GGA-PBEsol run on TiTa (R-3m) finished: conventional cell volume (hexagonal axes) = 104.7 Å³, number of formula units Z = 3
r2SCAN+rVV10 run on CeTeBr (Pnma) finished: cell volume = 419.2 Å³, number of formula units Z = 4
r2SCAN meta-GGA run on Li6TiSi (Pmmn) finished: unit cell volume = 1551 Å³, number of formula units Z = 10, volume per atom = 19.39 Å³
DFT-LDA run on rock-salt CaSe (Fm-3m) finished: cell volume = 195.4 Å³, number of atoms in the cell = 8
r2SCAN meta-GGA run on LaYO3 (R-3c) finished: conventional cell volume (hexagonal axes, 30 atoms) = 463.3 Å³
r2SCAN+U run on Nd2Cu(SO4)2(TeO3)2 (P-1) finished: conventional cell volume = 297.2 Å³, number of formula units Z = 1
PBE+D3+SOC run on aluminium nitride (AlN) (F-43m) finished: volume of the conventional unit cell = 84.52 Å³, number of atoms in the cell = 8
r2SCAN+U+rVV10 run on Cs4TlMn3Br12 (Im-3m) finished: unit cell volume = 1311 Å³, number of formula units Z = 2
DFT-LDA run on CsRbTe2 (Pmc2_1) finished: unit cell volume = 309.1 Å³, number of formula units Z = 2
MACE-MPA-0 (machine-learned potential) run on LiPtIn2 (Fm-3m) finished: volume of the unit cell (16 atoms) = 289.3 Å³
GGA-PBEsol run on Ti5Ni3Si8 (Pm) finished: unit-cell volume = 214.4 Å³, number of formula units Z = 1
r2SCAN+rVV10 run on Cu3AlAs2 (P-4m2) finished: volume of the unit cell (Z = 1) = 88.38 Å³, volume per atom = 14.73 Å³
MACE-MPA-0 (machine-learned potential) run on Ta3NbC2 (P21/m) finished: conventional cell volume = 166.6 Å³, number of formula units Z = 2
r2SCAN meta-GGA run on Re2SiN3 (P-3m1) finished: unit cell volume (Z = 2) = 127.7 Å³
r2SCAN meta-GGA run on Sr2SnH8 (C2/m) finished: unit cell volume = 322.6 Å³, number of formula units Z = 2, volume per atom = 14.66 Å³
r2SCAN meta-GGA run on TlCuO2 (P63/mmc) finished: volume of the unit cell (Z = 2) = 122.7 Å³, volume per atom = 15.34 Å³
revPBE run on Ta3CN2 (Imm2) finished: volume of the conventional unit cell = 285.1 Å³, number of atoms in the cell = 24
r2SCAN meta-GGA run on LaRhGa3 (I4mm) finished: unit-cell volume (Z = 2) = 197.6 Å³, volume per atom = 19.76 Å³
r2SCAN meta-GGA run on YNbN2 (R-3m) finished: volume of the conventional unit cell (hexagonal axes) = 147.2 Å³, number of formula units Z = 3, volume per atom = 12.27 Å³
r2SCAN meta-GGA run on KSrPaZrO6 (P2_1) finished: unit cell volume (Z = 2) = 300.0 Å³
DFT-LDA run on Y2B (R-3m) finished: conventional cell volume (hexagonal axes, Z = 3) = 209.2 Å³, volume per atom = 23.25 Å³
SG4 run on SnPb3Te4 (Pm-3m) finished: volume of the unit cell (Z = 1) = 259.7 Å³
PET-OMAD-S+D3(BJ) (machine-learned potential) run on alpha-Bi2SeO5 finished: unit cell volume = 976.3 Å³, number of atoms in the cell = 64, volume per atom = 15.25 Å³
r2SCAN-L run on W2SiN (P2) finished: unit-cell volume = 51.96 Å³, number of formula units Z = 1
r2SCAN+rVV10 run on Rb2CaEuP2 (P-4m2) finished: unit cell volume (Z = 1) = 201.5 Å³, volume per atom = 33.58 Å³
r2SCAN meta-GGA run on La2PdPt2 (Immm) finished: unit cell volume (Z = 2) = 231.0 Å³
GGA-PBEsol run on Ti2Rh4Ni2B (I4/mmm) finished: volume of the conventional unit cell (18 atoms) = 223.9 Å³
DFT-LDA run on ordered PdSi0.25Ge0.75 (Pm) finished: volume of the unit cell (8 atoms) = 122.7 Å³
rev-vdW-DF2 run on LaZrNO2 (I2_12_12_1) finished: unit cell volume = 284.8 Å³, number of atoms in the cell = 20, volume per atom = 14.24 Å³
GGA-PBE run on LiTaCoGa (F-43m) finished: unit cell volume (16 atoms) = 222.6 Å³, volume per atom = 13.91 Å³
PET-MAD-S 1.6 (machine-learned potential) run on Ag4Cl3Br (P4/mmm) finished: cell volume V = 165.7 Å³, number of formula units Z = 1
r2SCAN+rVV10 run on BiICl4 (C2/c) finished: cell volume = 789.1 Å³, number of formula units Z = 4